{"formula": "monoclinic AlNbO4", "xc": "r²SCAN", "strongest infrared line [cm⁻¹]": 500, "strength of the strongest infrared line [km/mol per formula unit]": 1704, "strength per volume of all the infrared lines [km/mol per Å³]": 104.15, "share of the strongest infrared line in the strength of all [%]": 23, "highest vibration at Γ, without the longitudinal shift [cm⁻¹]": 934}